DFT results

HSE06 run on RbLi2I2Br in Pmn21 finished: calculated electronic band gap = 5.10 eV
r²SCAN+U+rVV10 run on Fe3SI4 in P1 finished: largest atom-resolved magnetic moment = 3.44 μB, volume magnetization μ0M = 0.00 T, energy of the lowest non-ferromagnetic order relative to the ferromagnetic state = -56 meV per magnetic atom